SnMoS₄ (P-6m2, No. 187); PET-OMat-S+D3(BJ) (machine-learned potential); volume of the unit cell (6 atoms) 117.6 Å³
SnSi₉Ge₂ (Fmm2, No. 42); GFN1-xTB (tight binding); unit cell volume 1161 Å³; number of formula units Z 4
Sn₄MgZnO₆ (Pm, No. 6); r2SCAN; unit cell volume 228.7 Å³; number of atoms in the cell 12
NiSi₄ (R-3m, No. 166); r2SCAN; volume of the conventional unit cell (hexagonal axes) 693.9 Å³; number of atoms in the cell 45
Ca₂CrO₃Cl (P4/nmm, No. 129); rVV10; volume of the conventional unit cell 202.0 Å³; number of atoms in the cell 14
Ge₄SSeTe₂ (C2/m, No. 12); PET-OMat-S (machine-learned potential); unit-cell volume 387.8 Å³; number of formula units Z 2
InGaAsBi (R3m, No. 160); PET-OMat-S (machine-learned potential); cell volume (hexagonal axes) 378.6 Å³; number of atoms in the cell 12
Hf₇Ge₈ (P2₁, No. 4); PBEsol; volume of the unit cell 558.6 Å³; number of atoms in the cell 30; volume per atom 18.62 Å³
Co₄Ga₃Pb (R-3m, No. 166); r2SCAN; conventional cell volume (hexagonal axes, Z = 3) 318.8 Å³; volume per atom 13.28 Å³
IrCuAl (F-43m, No. 216); LDA; unit cell volume (12 atoms) 174.0 Å³
Ti3Co3GeSi2 (P-62m); PBE; volume of the conventional unit cell (9 atoms) 119.4 Å³
SrNi₂P₄ (I4/mmm, No. 139); r2SCAN; cell volume (Z = 2) 236.5 Å³; volume per atom 16.89 Å³
ScV₂B₆ (P6₃/mmc, No. 194); r2SCAN; volume of the conventional unit cell 151.2 Å³; number of formula units Z 2; volume per atom 8.399 Å³
Ge₅Si (Imm2, No. 44); PBEsol; unit cell volume (12 atoms) 267.4 Å³
LiMgMnIn₁₂Ga₂As₁₆ (C2, No. 5); r2SCAN+rVV10; conventional cell volume 1738 Å³; number of atoms in the cell 66
AlSc₂N₃ (P-3m1, No. 164); PET-OMat-S (machine-learned potential); unit cell volume (Z = 1) 63.01 Å³; volume per atom 10.50 Å³
Ca₄Ir₄Ga₂SiGe (I4mm, No. 107); MACE-MPA-0 (machine-learned potential); cell volume (24 atoms) 500.0 Å³
In₂GaAlS₆ (R3, No. 146); PBEsol; volume of the unit cell (hexagonal axes) 590.5 Å³; number of formula units Z 3
epsilon1-Cu3Ge (Pmmn); OFR2; unit cell volume 97.52 Å³; number of atoms in the cell 8; volume per atom 12.19 Å³
NiSn₄ (P4/nbm, No. 125); PBEsol; volume of the conventional unit cell 222.4 Å³; number of atoms in the cell 10
NaZnSb (P-6m2); PBEsol; unit cell volume (Z = 1) 80.33 Å³; volume per atom 26.78 Å³
LaPI (C2/m); vdW-DF3-opt2; unit cell volume 398.4 Å³; number of atoms in the cell 12
Cs₂CuF₆ (I4/mmm, No. 139); r2SCAN; unit cell volume (Z = 2) 356.0 Å³
Hf₂Nb₂TiC₅ (R3m, No. 160); PBEsol; volume of the unit cell (hexagonal axes) 337.6 Å³; number of atoms in the cell 30; volume per atom 11.25 Å³